{"compound": "Hf3 O8 Ti1", "space_group": "Immm", "method": "TM", "cell volume [Å³]": 287.6, "number of formula units Z": 2}
{"compound": "Hg1 Pb6 Te7", "space_group": "I4/mmm", "method": "GFN1-xTB (tight binding)", "conventional cell volume [Å³]": 834.7, "number of formula units Z": 2}
{"compound": "Co1 Ni4 Si10", "space_group": "I4/m", "method": "GFN1-xTB (tight binding)", "conventional cell volume (30 atoms) [Å³]": 451.1}
{"compound": "Li5AlTe4", "space_group": "Pmmn", "method": "optB86b-vdW", "cell volume V [Å³]": 533.2, "number of atoms in the cell": 20}
{"compound": "Ca1 Ni6 Si4", "space_group": "P-6m2", "method": "DFT-r2SCAN", "volume of the conventional unit cell [Å³]": 137.2, "number of formula units Z": 1}
{"compound": "Ba1 Hg1", "space_group": "R-3m", "method": "DFT-PBEsol", "unit-cell volume (hexagonal axes) [Å³]": 205.0, "number of atoms in the cell": 6, "volume per atom [Å³]": 34.16}
{"compound": "Ca1 Cl2 Hg1", "space_group": "R-3m", "method": "DFT (LDA)", "remark": "doubtful: it relaxed to a cell whose proportions differ from the given one's by over 8%", "cell volume V (hexagonal axes, Z = 3) [Å³]": 339.5}
{"compound": "Al3 Cu1 P2 Se2", "space_group": "P-4m2", "method": "DFT-HSE06", "unit cell volume [Å³]": 169.5, "number of atoms in the cell": 8}
{"compound": "KNaZnO2", "space_group": "C2/c", "method": "DFT-PBEsol", "unit cell volume (20 atoms) [Å³]": 298.8}
{"compound": "D022 VNi3", "method": "DFT-r2SCAN", "unit cell volume [Å³]": 86.85, "number of formula units Z": 2}
{"compound": "Fe1 Li3 Mn2 O6", "space_group": "C2/m", "method": "r²SCAN+U+rVV10", "conventional cell volume [Å³]": 216.2, "number of atoms in the cell": 24}
{"compound": "Pt1 Rh3", "space_group": "Pm-3m", "method": "DFT-PBEsol", "unit cell volume (4 atoms) [Å³]": 55.47}